Computed values

r²SCAN predicts that S5 Sr2 Te1 Zn1 in Cmc2₁ has a NLO coefficient d_powder of 44.4 pm/V, a max. d_SHG (all polarizations parallel) of 76.7 pm/V and a Miller's rule coefficient Δ of 0.131 pm/V.